{"formula": "HfSiO₄ with a crystalline Ni₃Al overlayer", "xc": "r²SCAN", "remark": "a learned potential made the glass; this method failed its lab check", "effective work function [eV]": 4.778}
{"formula": "Zr on amorphous Al2O3", "xc": "r²SCAN", "remark": "a learned potential made the glass; this method failed a lab check: effective work function on HfO₂", "effective work function [eV]": 3.660}
{"formula": "crystalline Ti3Pt on amorphous ZrO2 with 4.5 O/nm² between them", "xc": "r²SCAN", "remark": "a learned potential made the glass; this method failed its lab check", "effective work function [eV]": 3.579}
{"formula": "ZrO₂ with a crystalline Nb₃YN₄ overlayer, with 7 O/nm² at the interface", "xc": "r²SCAN", "remark": "a learned potential made the glass; this method failed its lab check", "effective work function [eV]": 4.544}
{"formula": "crystalline MoTaC2 on amorphous Al2O3", "xc": "r²SCAN", "remark": "a learned potential made the glass; this method failed its lab check", "effective work function [eV]": 4.245}
{"formula": "Mg3Hf on amorphous SiO2", "xc": "r²SCAN", "remark": "a learned potential made the glass", "effective work function [eV]": 3.23, "work function of the parted electrode [eV]": 3.36}
{"formula": "Al₂O₃ with a Pb₃Tc overlayer", "xc": "r²SCAN", "remark": "a learned potential made the glass; this method failed a lab check: effective work function on HfO₂", "effective work function [eV]": 4.112}